First-principles data

Mn3WO6 (R-3, rhombohedral); Boltzmann equation in r2SCAN+U (remark: without scattering by spins); κ_lat anisotropy ratio (max/min) at 300 K from BTE calculations using r2SCAN with a Hubbard U correction 1.16; κ_lat along the lowest-conductivity axis (T = 300 K, BTE, r²SCAN+U) 1.82 W m-1 K-1; directionally averaged κL at 300 K (BTE, r2SCAN+U) 2.01 W m-1 K-1; average κ_lat (r2SCAN+U, 300 K, grain size 50 nm) 1.6 W m-1 K-1